First-principles data

According to r2SCAN, Mo2FeNi3 intermetallic (P6_3/mmc, #194) has a resistivity times mean free path along worst axis of 22.3 ×10⁻¹⁶ Ω m² and a spin polarisation of current of 55 %.
According to r2SCAN, Zr7HfO12S4 (P2_1, #4) has a lattice thermal conductivity in its best direction at 300 K by the Boltzmann equation in r2SCAN of 7.95 W/(m K).
According to r2SCAN, Sc12Ni6Cu intermetallic (Im-3, #204) has an electrons outside the atoms per formula unit of 0.93.
According to r2SCAN with HSE06 band edges, N on O's site in LiTa3O8 (C2/c) (site 8f at 0.12 0.32 0.08) has a zero phonon line (electron capture at charge 0) of 2.87 eV, a relaxation energy (electron capture at charge 0) of 1.33 eV, a mean phonon energy (electron capture at charge 0) of 58 meV, a lower bound on the Huang Rhys factor (electron capture at charge 0) of 23.0, a classical barrier to nonradiative capture (electron capture at charge 0) of 0.44 eV and an emission peak if radiative (electron capture at charge 0) of 1.54 eV.
At the HSE06 on a learned potential's paths level, Ba migration by the vacancy mechanism in witherite (BaCO3) (Pnma) (charge: 2, path: the easiest) shows a migration barrier of 1.01 eV.
At the SevenNet-0 (machine-learned potential) level, LaCuO3 (R-3c) (+1% biaxial strain in the (0001) plane) shows an energy relative to the unstrained cell of 1.663 meV/atom and a mean in-plane stress, positive in tension of 2.253 GPa.
At the r2SCAN+rVV10 with HSE06 band edges level, a vacancy on the sulfur sublattice (V(S)) in indium gallium sulfide (InGaS3) (Cmc2_1, #36) (4a site at (0, 0.06, 0.71)) (remark: further charges may be stable) shows a transition level above valence band (+2/0) of 1.57 eV, a transition level below conduction band (+2/0) of 1.20 eV, a transition level above valence band (0/-1) of 2.47 eV, a transition level below conduction band (0/-1) of 0.30 eV, a transition level above valence band (-1/-2) of 2.54 eV and a transition level below conduction band (-1/-2) of 0.23 eV.
According to r2SCAN+rVV10 with HSE06 band edges, a substitutional tin impurity at the tellurium site (Sn(Te)) in tellurite (TeO2) (in the growth regime where the defect forms most readily) (remark: further charges may be stable) has a formation energy with Fermi level in mid gap of 2.01 eV.
At the r2SCAN + SOC level, scandium rhodium silicide (ScRhSi2) (Pnma, #62) (remark: The undoped crystal's own electrons and holes change the coefficient by 10 μV/K or more up to 10²¹ per cm³ at 300 K, up to 10²¹ at 600 K and up to 10²¹ at 900 K, and the second set's often at heavier doping and lower temperature too. Those values hang on the overlap, and on giving electrons and holes the same relaxation time. HSE06 gives these bands no gap) shows a undoped Seebeck coefficient (300 K) of 2 μV/K, a undoped Seebeck coefficient (600 K) of 6 μV/K and a undoped Seebeck coefficient (900 K) of 9 μV/K.
According to HSE06, Zr3Sn2S8 (C2/m) has a calculated least direct gap of 1.39 eV, a calculated band gap with spin-orbit coupling of 1.02 eV and a calculated least direct gap with spin-orbit coupling of 1.38 eV.
At the r2SCAN+rVV10 level, AgSeF5 (Pnma, #62) shows an electron effective mass of 1.40 m_e.
According to r2SCAN, barium vanadium nitride (BaVN3) (Cmcm, #63) (under 4 GPa pressure) (remark: without LO-TO splitting) has a highest zone-center phonon of 1182 cm-1.
According to r2SCAN + SOC, holes in LaSb3O9 (Cmcm, #63) has a Seebeck coefficient at 300 K (doping 1e+18 per cm³) of 636 μV/K, a Seebeck coefficient at 300 K (doping 1e+19 per cm³) of 438 μV/K, a Seebeck coefficient at 300 K (doping 1e+20 per cm³) of 243 μV/K and a Seebeck coefficient at 300 K (doping 1e+21 per cm³) of 67 μV/K.
According to r2SCAN, scandium tungsten nitride (ScWN3) (P2_1/m, #11) has an elastic constant (C46) of 27.5 GPa.
According to r2SCAN+rVV10, GeSbSe2I (C2/m, #12) has an electrons per atom (filled shells, Ge 4s) of 1.9, a band centre from the valence band top (filled shells, Ge 4s) of -7.05 eV, an electrons per atom (filled shells, Ge 4p) of 1.9, an electrons per atom (filled shells, Sb 5s) of 1.9, a band centre from the valence band top (filled shells, Sb 5s) of -9.03 eV and an electrons per atom (filled shells, Sb 5p) of 2.5.
According to r2SCAN with HSE06 band edges, C on N's site in Ba3NF3 (P21/m) (in equilibrium with the phases into which the crystal would decompose) has a formation energy with Fermi level at valence band top (charge +1) of 3.36 eV, a formation energy with Fermi level at valence band top (charge 0) of 4.32 eV and a formation energy with Fermi level at valence band top (charge -1) of 6.00 eV.
According to r2SCAN, Sr2Ni2Ag (Immm) has a volume of 22 Å³/atom.
At the r2SCAN level, nickel platinum selenide (Ni5PtSe8) (F-43m, #216) shows a magnetic moment of 0.1 μB/atom.
At the r2SCAN+rVV10 level, C12H12Dy2N2O16 (P-1, #2) shows a distance to the next valence band of 0.07 eV.
According to HSE06, hafnium rhodium phosphide (Hf2Rh5P) (Pbam, #55) has a calculated band gap with spin-orbit coupling of 0.00 eV.
According to r2SCAN, NiPt6In intermetallic (P4/mmm, #123) has a states at Fermi level with spin-orbit coupling of 0.98 per eV per atom.
According to SCAN+rVV10, LaSbS2F2 (Pmn2_1, #31) has a formation energy of -2.4 eV/atom.
At the r2SCAN+rVV10 level, C12H9O3PSe (R3c, #161) shows a formation energy of -0.1 eV/atom.
According to r2SCAN, MnRhPdSn intermetallic (I-4m2, #119) has a density of 10.1 g/cm³.
According to r2SCAN with HSE06 band edges, a substitutional phosphorus impurity at the sulfur site (P(S)) in copper zirconium sulfide (Cu4Zr7S16) (R3m, #160) (9b position, fractional coordinates 0.17, 0.83, 0.26) has a zero phonon line (hole capture at charge -1) of 0.77 eV, a relaxation energy (hole capture at charge -1) of 0.25 eV, a mean phonon energy (hole capture at charge -1) of 16 meV, a lower bound on the Huang Rhys factor (hole capture at charge -1) of 15.0, a classical barrier to nonradiative capture (hole capture at charge -1) of 0.28 eV and an emission peak if radiative (hole capture at charge -1) of 0.52 eV.
According to r2SCAN, the (101) face of lanthanum rhodium sulfide (LaRhS3) (Pnma, #62) (terminated by S over La) has an outer atoms move out from slab middle (S) of -0.07 Å.
At the r2SCAN level, a substitutional fluorine impurity at the chlorine site (F(Cl)) in AuRb4I2Cl (P2/m, #10) (1 out of 4) shows a substitution energy of -0.7 eV.
According to r2SCAN+U, MgV4O20P4 (P-1, #2) has a nearest neighbours (P–O) of 1.51 Å, a nearest neighbours (V–O) of 1.66 Å and a nearest neighbours (Mg–O) of 2.00 Å.
According to r2SCAN+rVV10 shifted to the HSE06 gap, Cs2NaBi (Cmcm) has a calculated onset above band gap of 0.19 eV, an onset of direct absorption at 10 per μm of 1.71 eV, a direct absorption at 589 nm of 46 per μm and an efficiency of an ideal solar cell 0.5 μm thick by direct absorption of 18.7 %.
At the PET-OMAD-S (machine-learned potential) level, ordered Mg0.5Zn0.5Sc (Fm-3m, #225) shows a bulk modulus of 60 GPa.
At the r2SCAN+rVV10 level, a vertical BiOCl/GaSe heterostructure of monolayers shows a binding energy of 11.4 meV/Å², a spacing of 3.49 Å and an interface dipole of -0.0157 eV.
At the r2SCAN + SOC level, CuC2NH2Br (P-1, #2) shows a valence spin splitting of 0.00 meV, a valence spin splitting coefficient α of 0.00 eV Å, a conduction spin splitting of 0.00 meV and a conduction spin splitting coefficient α of 0.00 eV Å.